With rev-vdW-DF2, we obtain for Ir$_2$CuZn (space group P4mm) a cell volume V (Z = 1) of 54.02 Å³.